Calculated properties

[DFT-r2SCAN] Mn₂Si (#62): volume of the conventional unit cell = 148.6 Å³, number of atoms in the cell = 12